First-principles data

Fr₂AgF₆ (space group No. 225), neutral Fr vacancy, 36-atom supercell
functional: HSE
remark: doubtful: the average over energy may be far from the value at the Fermi level itself, and can even change the other way
N(E) within ~0.4 eV of EF: 0.613 states/eV per atom

TiNb₇ (space group No. 139), substitutional W on the Nb site (site 1 of 3), 1 out of 28
functional: v2-sregTM
N(E) within ~0.4 eV of EF: 1.486 states/eV per atom

LaPdPtGe₂ (space group No. 22), I-4m2 configuration
functional: HSE03
N(E) within ~0.4 eV of EF: 0.490 states/eV per atom

Pt₄S₃Se₃Te₂ (space group No. 8)
functional: rev-vdW-DF2
N(E) within ~0.4 eV of EF: 0.357 states/eV per atom

Zr₃Ti₃Ge₂P (space group No. 189), substitutional Nb on the Ti site, 1 out of 9
functional: HSE
N(E) within ~0.4 eV of EF: 0.288 states/eV per atom

Y₆AsPS₄ (space group No. 12)
functional: optPBE-vdW
N(E) within ~0.4 eV of EF: 0.390 states/eV per atom
formation energy referenced to the P-3m1 phases of Y₃AsS₂ and Y₃PS₂: 1.054 meV per atom

IrRh₄Al₅ (space group No. 123), neutral H in an interstitial position, 40-atom supercell
functional: HSE12s
N(E) within ~0.4 eV of EF: 0.254 states/eV per atom

Co₂NiPdSi₄ (space group No. 1), superlattice period 2 + 2
functional: GGA-PBEsol
N(E) within ~0.4 eV of EF: 0.370 states/eV per atom

Mo₂GaC MAX phase (space group No. 194), substitutional Hf on the Mo site, 1 out of 16
functional: r²SCAN+SOC
N(E) within ~0.4 eV of EF: 0.556 states/eV per atom

Ni₄V₂Ge₅ (space group No. 72), +1% uniaxial strain parallel to [100]
functional: r²SCAN
N(E) within ~0.4 eV of EF: 0.640 states/eV per atom
strain energy: 0.839 meV per atom
uniaxial stress σ (positive in tension): 2.001 GPa

Ir₅RhAl₆ (space group No. 65)
functional: r²SCAN+SOC
N(E) within ~0.4 eV of EF: 0.276 states/eV per atom

InSb₄Se₇ (space group No. 164)
functional: optPBE-vdW
N(E) within ~0.4 eV of EF: 0.250 states/eV per atom

rock-salt titanium carbide, substitutional La on the Ti site, 1 out of 16
functional: DFT-LDA
N(E) within ~0.4 eV of EF: 0.206 states/eV per atom

ZrZnInAl (space group No. 47), substitutional Pb on the In site, 1 out of 8
functional: GGA-PBEsol
N(E) within ~0.4 eV of EF: 0.291 states/eV per atom

MnInSn (space group Pmmm)
functional: GGA-PBEsol
N(E) within ~0.4 eV of EF: 0.672 states/eV per atom
G_Hill: 38.39 GPa
VRH Young's modulus: 97.28 GPa
highest Gamma-point phonon wavenumber of the calculated cell: 238.2 cm^-1
maximum site-projected spin moment: 2.601 μB
Hill-averaged Poisson ratio: 0.267

La₁₂Sn₃Al (space group No. 123), lattice fixed to that of La₁₂Zn₃Al
functional: r²SCAN+SOC
N(E) within ~0.4 eV of EF: 1.113 states/eV per atom

Sc4InSe6 (space group P21/m), Zn substituting for In, 1 in 4
functional: GGA-PBEsol
N(E) within ~0.4 eV of EF: 0.338 states/eV per atom

Ta₅Mo₃ (space group No. 123)
functional: r²SCAN+SOC
N(E) within ~0.4 eV of EF: 0.897 states/eV per atom

MnFeSi₂ (space group No. 225), substitutional Ni on the Mn site, 1 out of 8
functional: optB86b-vdW
N(E) within ~0.4 eV of EF: 0.647 states/eV per atom

Hf₃Se₂Te₄ (space group No. 156), neutral antisite Te on the Se sublattice (site 2 of 2), 36-atom supercell
functional: v2-sregTM
remark: doubtful
N(E) within ~0.4 eV of EF: 0.189 states/eV per atom

Al₃AsTe₂ (space group No. 12)
functional: BEEF-vdW
N(E) within ~0.4 eV of EF: 0.272 states/eV per atom

Sc₃CuCd₃Si₂ (space group No. 189)
functional: MS2
N(E) within ~0.4 eV of EF: 0.377 states/eV per atom

Y4Ga3Al (space group Pmm2), neutral Y vacancy (next to 2 Al and 5 Ga), 32-atom cell
functional: DFT-LDA
remark: doubtful: the average over energy may be far from the value at the Fermi level itself, and can even change the other way
N(E) within ~0.4 eV of EF: 0.904 states/eV per atom

In₅As₂Sb₃ (space group No. 12), neutral Sb vacancy (site 1 of 2), 30-atom supercell
functional: r²SCAN
N(E) within ~0.4 eV of EF: 0.419 states/eV per atom